Simulation summary

Mo6Cr7 [R-3m]
functional: DFT (r2SCAN)
magnetic moment: 0.00 μB/formula unit

cubic MgZrIr₂ [Fm3̄m, No. 225]
functional: DFT (r2SCAN)
magnetic moment per formula unit: 0.00 μB